1. RbV₃O₈ in P2₁/m, (010) facet, top layer VO, then O: DFT-r2SCAN shift of the outer O atoms toward the vacuum, relative to the slab midplane 0.85 Å, shift of the outer V atoms toward the vacuum, relative to the slab midplane -0.25 Å